At the r2SCAN+rVV10 level, orthorhombic Ba2MnScTe5 in Cmc21 shows a rms displacement along one axis at 0 K (Ba) of 0.043 Å, a rms displacement along one axis at 0 K (Mn) of 0.053 Å, a rms displacement along one axis at 0 K (Sc) of 0.052 Å and a rms displacement along one axis at 0 K (Te) of 0.044 Å.
According to r2SCAN meta-GGA, Sr6BiAl(BO3)6 in R-3 has a rms displacement along one axis at 0 K (Sr) of 0.041 Å, a rms displacement along one axis at 0 K (Bi) of 0.031 Å, a rms displacement along one axis at 0 K (Al) of 0.044 Å, a rms displacement along one axis at 0 K (B) of 0.053 Å and a rms displacement along one axis at 0 K (O) of 0.060 Å.
At the r2SCAN meta-GGA level, tetragonal ZrFe4Al8 in I4/mmm shows a rms displacement along one axis at 0 K (Zr) of 0.037 Å, a rms displacement along one axis at 0 K (Fe) of 0.038 Å and a rms displacement along one axis at 0 K (Al) of 0.049 Å.
According to r2SCAN meta-GGA, monoclinic YAl7N8 in Cm has a rms displacement along one axis at 0 K (Y) of 0.034 Å, a rms displacement along one axis at 0 K (Al) of 0.043 Å and a rms displacement along one axis at 0 K (N) of 0.049 Å.
At the r2SCAN+rVV10 level, BaMnSbF in P4/nmm shows a rms displacement along one axis at 0 K (Ba) of 0.039 Å, a rms displacement along one axis at 0 K (Mn) of 0.048 Å, a rms displacement along one axis at 0 K (Sb) of 0.039 Å and a rms displacement along one axis at 0 K (F) of 0.066 Å.
At the r2SCAN+rVV10 level, tetragonal In3GaSb4 in I-42m shows a rms displacement along one axis at 0 K (In) of 0.043 Å, a rms displacement along one axis at 0 K (Ga) of 0.047 Å and a rms displacement along one axis at 0 K (Sb) of 0.040 Å.
At the r2SCAN+rVV10 level, orthorhombic cesium telluride in Pnma shows a rms displacement along one axis at 0 K (Cs) of 0.056 Å and a rms displacement along one axis at 0 K (Te) of 0.052 Å.
According to r2SCAN+rVV10, rhombohedral Cs3Y2Br9 in R-3c has a rms displacement along one axis at 0 K (Cs) of 0.055 Å, a rms displacement along one axis at 0 K (Y) of 0.044 Å and a rms displacement along one axis at 0 K (Br) of 0.057 Å.
At the r2SCAN meta-GGA level, monoclinic ZnSO4·H2O in C2/c shows a rms displacement along one axis at 0 K (Zn) of 0.045 Å, a rms displacement along one axis at 0 K (H) of 0.133 Å, a rms displacement along one axis at 0 K (S) of 0.042 Å and a rms displacement along one axis at 0 K (O) of 0.063 Å.
At the r2SCAN meta-GGA level, MgSiTeO6 in P-31c shows a rms displacement along one axis at 0 K (Mg) of 0.053 Å, a rms displacement along one axis at 0 K (Si) of 0.040 Å, a rms displacement along one axis at 0 K (Te) of 0.028 Å and a rms displacement along one axis at 0 K (O) of 0.050 Å.
At the r2SCAN meta-GGA level, trigonal BaPdIrO6 in P312 shows a rms displacement along one axis at 0 K (Ba) of 0.039 Å, a rms displacement along one axis at 0 K (Pd) of 0.032 Å, a rms displacement along one axis at 0 K (Ir) of 0.028 Å and a rms displacement along one axis at 0 K (O) of 0.058 Å.
At the r2SCAN meta-GGA level, monoclinic Gd2Ti4O11 in C2/c shows a rms displacement along one axis at 0 K (Gd) of 0.032 Å, a rms displacement along one axis at 0 K (Ti) of 0.039 Å and a rms displacement along one axis at 0 K (O) of 0.056 Å.